Computed values

r²SCAN predicts that YTi2 (Cmcm) has a unit cell volume (12 atoms) of 270.7 Å³. HSE predicts that delta-Er2S3 (P21/m) has a cell volume of 692.7 Å³ and a number of formula units Z of 6.